Simulation summary

| Crystal | Space group | System | expt. | Method | Result |
|---|---|---|---|---|---|
| NaLuF4 | I41/amd | - | - | r²SCAN | crystal density 6.05 g/cm³; energy relative to competing phases 18 meV per atom; crystal binding energy relative to isolated atoms 5.42 eV atom⁻¹ |
| tetragonal Cr2VO6 | P42/mnm | - | - | r²SCAN+U | crystal density 4.81 g/cm³; DOS(EF) 0.16 per eV per atom |
| monoclinic In3GaTeSe3 | Cm | freestanding sheet, 2-layer slab | - | PBE+D3(BJ) | energy of cleavage 0.3 J/m² |
| CsCl-type RuSi | Pm-3m | - | a = 2.909 Å (CsCl type), density = 8.5 g/cm³ (β, B2) | GGA-PBEsol | a-axis lattice constant 2.910 Å; crystal density 8.707 g/cm³; mean nearest-neighbour distance 2.520 Å |
| cubic barium difluoride | Fm-3m | (111) in-plane biaxial strain of -1% | unstrained BaF2 (Fm-3m): thermal conductivity = 0.109 W/(cm K) (single crystal, 305 K); unstrained BaF2 (fluorite, Fm-3m): thermal conductivity = 12 W/(m K) (300 K) | GGA-PBEsol | lowest zone-centre optic mode frequency (negative when imaginary) 182.9 1/cm; average lattice thermal conductivity at 300 K 7.482 W/m·K; phonon thermal conductivity κph in the plane normal to c at 300 K 7.634 W/m·K; lattice thermal conductivity κL along c at 300 K 7.178 W/m·K; mean phonon thermal conductivity κph at 300 K, excluding phonon-isotope scattering 7.503 W/m·K |
| tetragonal Pt5TlP | P4/mmm | - | - | r²SCAN | cell volume per atom 16 Å3/atom |
| rhombohedral Ca2SbCl | R-3m | - | - | HSE | calculated Eg 1.4 eV |
| Li3MnO4 | Pmn21 | - | - | GGA-PBE | magnetic moment 0.0 μB per atom |
| trigonal YNiF7 | P312 | temperature: 300 | - | Boltzmann equation in PET-OMat (on a structure that the potential relaxed and DFT didn't) | MLIP-BTE ⟨κ_lat⟩ at 300 K 2.10 W/m·K; lattice thermal conductivity along the most conductive direction at 300 K from the Boltzmann transport equation with a machine-learned potential 2.50 W/m·K; smallest principal value of the MLIP-based BTE lattice thermal conductivity tensor at 300 K 1.90 W/m·K; anisotropy factor κ_lat(max)/κ_lat(min) at T = 300 K from the BTE with MLIP force constants 1.28; average lattice thermal conductivity without isotope scattering at 300 K from the Boltzmann transport equation with a machine-learned interatomic potential 2.10 W/m·K; avg. phonon linewidth/frequency (300 K, BTE, ML potential) 5.5 % |
| rhombohedral ScAlN2 | R-3m | (0001) in-plane biaxial strain of +0.8% | - | GGA-PBEsol | lattice strain Δd/d0 of the (0001) planes -0.297 % |
| α-SrCr2O4 | - | - | - | r²SCAN | crystal density 4.86 g/cm³; energy relative to competing phases -77 meV per atom; crystal binding energy relative to isolated atoms 5.56 eV atom⁻¹ |
| orthorhombic ScTcB2 | Amm2 | - | - | r²SCAN | crystal density 6.25 g/cm³; energy relative to competing phases 47 meV per atom; crystal binding energy relative to isolated atoms 6.37 eV atom⁻¹; DOS(EF) 0.02 per eV per atom |